Computed values

WC predicts that Sr3O2Se (P-3m1) has a volume of the conventional unit cell (6 atoms) of 123.3 Å³ and a volume per atom of 20.55 Å³.